## Co(0001)/SrMoO<sub>4</sub>(112)
r2SCAN+rVV10 results
remark: this method failed a lab check: a work of adhesion's change between two substrates
work of separation: 0.89 J/m²
work of adhesion (at most twice the metal's surface energy): 0.89 J/m²
contact angle: 131 degrees

## Pa-3 MgTe2(100) on P213 RuGe(100)
r2SCAN+rVV10 results
work of separation: 1.22 J/m²
shortest distance across: 2.57 Å
interface dipole: 0.510 eV

## Fm-3m BaF2(110) on I-42d CuGaSe2(110)
r2SCAN+rVV10 results
work of separation: 0.442 J/m²
shortest distance across: 1.83 Å
interface dipole: -1.62 eV

## AlGaAs<sub>2</sub>(001) [P-4m2] [zincblende (100)]/ZnSb(100) [Pbca]
r2SCAN+rVV10 results
work of separation: 0.73 J/m²
shortest distance across: 2.46 Å
interface dipole: 0.03 eV

## RuAl(110)/layered boron nitride-type BN(0001)
r2SCAN+rVV10 results
remark: this method failed its lab check
work of separation: 0.56 J/m²
work of adhesion (at most twice the metal's surface energy): 0.56 J/m²
contact angle: 142 degrees

## Au(100) [Fm-3m]/Dy<sub>2</sub>O<sub>3</sub>(110) [Ia-3]
r2SCAN+rVV10 results
remark: this method failed a lab check: work of separation
work of separation: 1.10 J/m²

## MoSe<sub>2</sub>(0001) [P6<sub>3</sub>/mmc]/MgB<sub>9</sub>N(0001) [R-3m]
r2SCAN+rVV10 results
work of separation: 0.49 J/m²
shortest distance across: 2.64 Å
interface dipole: 0.12 eV

## TaIr<sub>3</sub>(100) [Pm-3m]/Gd<sub>3</sub>NbO<sub>7</sub>(010) [Cmcm]
r2SCAN+rVV10 results
remark: this method failed a lab check: work of separation
work of separation: 1.65 J/m²

## Fm-3m RbF(100) on Cm InGa3N4(010) [wurtzite (11-20)]
r2SCAN+rVV10 results
work of separation: 0.852 J/m²
shortest distance across: 2.04 Å
interface dipole: -3.97 eV

## Fm-3m HfC(100) on Pmmn Cu3Al(001)
r2SCAN+rVV10 results
work of separation: 2.43 J/m²
shortest distance across: 1.98 Å
contact potential: -0.355 eV

## TiAlN<sub>2</sub>(001) [P4/mmm] [rock salt (100)]/Li<sub>3</sub>PO<sub>4</sub>(101) [Pnma]
r2SCAN+rVV10 results
remark: this method failed a lab check: work of separation
work of separation: 1.15 J/m²

## ZnF<sub>2</sub>(101) [P4<sub>2</sub>/mnm]/Te<sub>2</sub>SO<sub>7</sub>(110) [Pmn2<sub>1</sub>]
r2SCAN+rVV10 results
work of separation: 0.685 J/m²
shortest distance across: 1.90 Å
interface dipole: -0.127 eV

## NdOBr(001) [P4/nmm]/AlSb(100) [F-43m]
r2SCAN+rVV10 results
work of separation: 0.18 J/m²
shortest distance across: 3.86 Å
interface dipole: -0.17 eV

## Fd-3m HfW2(100) on P63/mcm Zr5Ge3(10-10)
r2SCAN+rVV10 results
work of separation: 4.64 J/m²
shortest distance across: 2.61 Å
contact potential: 0.62 eV

## Au(111) [Fm-3m]/LaGa<sub>2</sub>(0001) [P6/mmm]
r2SCAN+rVV10 results
work of separation: 2.78 J/m²
shortest distance across: 2.93 Å
contact potential: 1.80 eV

## Tl(0001)/YTaO<sub>4</sub>(−111)
r2SCAN+rVV10 results
remark: this method failed a lab check: a work of adhesion's change between two substrates
work of separation: 0.41 J/m²
work of adhesion (at most twice the metal's surface energy): 0.41 J/m²
contact angle: 98 degrees

## Ta<sub>3</sub>AlC<sub>2</sub>(0001) [P6<sub>3</sub>/mmc]/TiSi<sub>2</sub>(010) [Fddd], coincidence cell 2
r2SCAN+rVV10 results
work of separation: 4.15 J/m²
shortest distance across: 2.60 Å
contact potential: 0.670 eV

## LaSe(100) [Fm-3m]/ZrO<sub>2</sub>(111) [Fm-3m]
r2SCAN+rVV10 results
remark: this method failed a lab check: work of separation
work of separation: 0.80 J/m²

## MgO(100) [Fm-3m]/BaO<sub>2</sub>(001) [I4/mmm]
r2SCAN+rVV10 results
work of separation: 0.47 J/m²
shortest distance across: 2.44 Å
interface dipole: 0.20 eV

## Al(100) [Fm-3m]/SrHCl(001) [P4/nmm]
r2SCAN+rVV10 results
remark: this method failed a lab check: work of separation
work of separation: 0.246 J/m²

## Ir(111) [Fm-3m]/YIr<sub>2</sub>(111) [Fd-3m]
r2SCAN+rVV10 results
work of separation: 4.49 J/m²
shortest distance across: 2.54 Å
contact potential: 1.80 eV

## Pd(001) on CaF2(111) (fluorite structure)
r2SCAN+rVV10 results
remark: this method failed a lab check: a work of adhesion's change between two substrates
work of separation: 0.570 J/m²
work of adhesion (at most twice the metal's surface energy): 0.572 J/m²
contact angle: 137 degrees

## Co<sub>2</sub>MnSi(110) [Fm-3m]/NdCd(110) [Pm-3m], coincidence cell 3
r2SCAN+rVV10 results
work of separation: 2.75 J/m²
shortest distance across: 2.64 Å
contact potential: 1.26 eV

## In(101)/TaSi<sub>2</sub>(0001)
r2SCAN+rVV10 results
work of separation: 2.00 J/m²
work of adhesion (at most twice the metal's surface energy): 1.03 J/m²
contact angle: 0 degrees
spacing: 2.37 Å